DFT results

DFT-LDA gives ZnHgSTe in R3m a volume of the unit cell (hexagonal axes) of 304.0 Å³ and a number of formula units Z of 3.

r2SCAN meta-GGA predicts that Cs2TiB2O6 in R-3m has a volume of the unit cell (hexagonal axes, Z = 3) of 515.8 Å³ and a volume per atom of 15.63 Å³.

DFT (PBEsol) gives A15 V3Sb in Pm-3n a volume of the unit cell (8 atoms) of 115.6 Å³.

DFT (PBE) gives Au in Fm-3m a volume of the unit cell of 72.78 Å³ and a number of atoms in the cell of 4.

r2SCAN meta-GGA predicts that La2WN3 in C2/m has a volume of the unit cell (Z = 4) of 375.8 Å³.

r2SCAN+rVV10 predicts that SnIn2Cu2S5 in P1 has a volume of the unit cell of 880.4 Å³ and a number of formula units Z of 4.

r2SCAN meta-GGA predicts that Rh4LaBa2Sb3 in P-4m2 has a volume of the unit cell of 241.4 Å³ and a number of atoms in the cell of 10.

r2SCAN+U gives VFe2F6 in C2/m a volume of the unit cell of 217.8 Å³ and a number of atoms in the cell of 18.

r2SCAN meta-GGA predicts that TcSc2Li in Fm-3m has a volume of the unit cell of 283.5 Å³ and a number of atoms in the cell of 16.

r2SCAN meta-GGA gives Pb3Zn3S2Se4 in Cm a volume of the unit cell (Z = 2) of 685.6 Å³ and a volume per atom of 28.57 Å³.

r2SCAN meta-GGA gives In4C in P-3m1 a volume of the unit cell (40 atoms) of 998.8 Å³ and a volume per atom of 24.97 Å³.

HSE12 predicts that Ga2In2N3Sb in R3m has a volume of the unit cell (hexagonal axes, 24 atoms) of 408.8 Å³.

PET-OMAD-S (machine-learned potential) gives WCaBa2O6 in I4/m a volume of the unit cell of 292.5 Å³ and a number of formula units Z of 2.

HSE06 hybrid DFT gives NiVSi in Pnma a volume of the unit cell of 142.1 Å³ and a number of atoms in the cell of 12.

DFT (PBEsol) gives baddeleyite-type TaNO a volume of the unit cell (Z = 4) of 126.8 Å³.

PET-OMat-S (machine-learned potential) gives MnCrFe4Pt2Pd4 in P-1 a volume of the unit cell of 170.3 Å³ and a number of atoms in the cell of 12.

PET-MAD-S 1.6 (machine-learned potential) gives Ag3NaI4 in P-43m a volume of the unit cell of 298.8 Å³ and a number of atoms in the cell of 8.

SevenNet-0 (machine-learned potential) predicts that AlScO3 in R-3 has a volume of the unit cell (hexagonal axes, Z = 6) of 308.5 Å³.

r2SCAN+U predicts that RbFe3P3O8F6 in C2/c has a volume of the unit cell of 1152 Å³ and a number of atoms in the cell of 84.

r2SCAN meta-GGA gives GaCuSeS in I2_12_12_1 a volume of the unit cell (Z = 4) of 322.2 Å³.

PET-MAD-S 1.6 (machine-learned potential) gives ScF3 in Pm-3m a volume of the unit cell (Z = 1) of 65.47 Å³.

PBEsol+D3 predicts that HgCdTe2 in P3m1 has a volume of the unit cell of 131.0 Å³ and a number of formula units Z of 1.

PET-OMat-S+D3(BJ) (machine-learned potential) gives SiH3Cl in Cmc21 a volume of the unit cell of 315.0 Å³ and a number of atoms in the cell of 20.

r2SCAN+U gives FeMnCoO3F in Pnma a volume of the unit cell (Z = 4) of 323.1 Å³.

PET-OMAD-S (machine-learned potential) predicts that ordered MgTe0.25Se0.75 in Cm has a volume of the unit cell of 445.2 Å³ and a number of atoms in the cell of 16.

DFT-LDA gives rock-salt TiN in Fm-3m a volume of the unit cell of 72.86 Å³ and a number of formula units Z of 4.

r2SCAN+U gives RuInNiLaO6 in P2/c a volume of the unit cell (Z = 4) of 478.4 Å³ and a volume per atom of 11.96 Å³.

SevenNet-0 (machine-learned potential) predicts that HfSiSe4 in P-4m2 has a volume of the unit cell of 135.3 Å³ and a number of formula units Z of 1.

r2SCAN meta-GGA gives Cd3SnS2Te2 in P4/mmm a volume of the unit cell (Z = 1) of 203.8 Å³.

DFT (PBEsol) predicts that InYO3 in R3c has a volume of the unit cell (hexagonal axes, 30 atoms) of 405.4 Å³ and a volume per atom of 13.51 Å³.

r2SCAN meta-GGA predicts that Ga9Mn3Y in C2/m (remark: doubtful) has a volume of the unit cell of 419.1 Å³ and a number of atoms in the cell of 26.

DFT (PBEsol) gives tetragonal perovskite TiPbO3 a volume of the unit cell (5 atoms) of 62.93 Å³.